Calculated properties

compound & space group & functional & result \\
\hline
Se₂Si & #180 & PBE & unit cell volume (9 atoms) 293.6 Å³ \\
Zr2CN & P4/mmm & PET-MAD-S 1.6 (machine-learned potential) & unit cell volume 50.41 Å³; number of formula units Z 1 \\
In7PAs2Sb4 & R3m & PET-OMAD-S (machine-learned potential) & unit cell volume (hexagonal axes) 1317 Å³; number of formula units Z 3; volume per atom 31.37 Å³ \\
Ni₃Pt₄Ta₂ & #12 & r²SCAN & unit cell volume (Z = 2) 253.2 Å³ \\
LiPS₄Zn & #113 & r2SCAN+rVV10 & unit cell volume 291.5 Å³; number of atoms in the cell 14; volume per atom 20.82 Å³ \\
LaMnNiO₆Y & #2 & r²SCAN & unit cell volume (Z = 2) 225.0 Å³ \\
AlB2-type B₂Lu & - & PBEsol & unit cell volume (Z = 1) 32.65 Å³; volume per atom 10.88 Å³ \\
Fe₃Nb₅ & #12 & r²SCAN & unit cell volume 761.3 Å³; number of formula units Z 6; volume per atom 15.86 Å³ \\
simple cubic Sb & - & PET-OMAD-S (machine-learned potential) & unit cell volume (1 atom) 28.69 Å³ \\
Mg2Cd3S5 & I-4m2 & PBEsol & unit cell volume 476.9 Å³; number of formula units Z 2 \\
Ge₂₀I₄Sb₃ & #223 & r2SCAN+rVV10 & unit cell volume (Z = 2) 1290 Å³ \\
CuTi₃ & #123 & PBE & unit cell volume 63.56 Å³; number of atoms in the cell 4 \\
C₂Ge₂Ta₃Ti & #156 & r²SCAN & unit cell volume 111.5 Å³; number of atoms in the cell 8 \\
Y2NiFeO6 & P21/c & r2SCAN+U & unit cell volume 219.8 Å³; number of formula units Z 2 \\
Al₂As₃In₃P₂ & #8 & MACE-MPA-0 (machine-learned potential) & unit cell volume 514.5 Å³; number of formula units Z 2; volume per atom 25.73 Å³ \\
NiPdSi2 & Pmn21 & PET-OMat-S (machine-learned potential) & unit cell volume (Z = 2) 109.1 Å³; volume per atom 13.64 Å³ \\
HfMoSe₃Te & #164 & rev-vdW-DF2 & unit cell volume (Z = 2) 284.8 Å³ \\
ordered Rb₃.₅K₀.₅HClBr₂ & #8 & PET-OMat-S (machine-learned potential) & unit cell volume (32 atoms) 1211 Å³ \\
BiITe & #156 & r2SCANh & unit cell volume 120.7 Å³; number of formula units Z 1; volume per atom 40.22 Å³ \\
InAlO3 & C2/m & r²SCAN & unit cell volume 235.6 Å³; number of formula units Z 4 \\
Cu₃Si & #221 & OFR2 & unit cell volume 46.18 Å³; number of atoms in the cell 4; volume per atom 11.54 Å³ \\
NaCd12In & P-6 & r²SCAN & unit cell volume 309.5 Å³; number of atoms in the cell 14; volume per atom 22.11 Å³ \\
AsIInSc & #187 & rev-vdW-DF2 & unit cell volume 258.4 Å³; number of atoms in the cell 8 \\
InSnTe & R-3m & r2SCAN+rVV10 & unit cell volume (hexagonal axes) 647.5 Å³; number of atoms in the cell 18 \\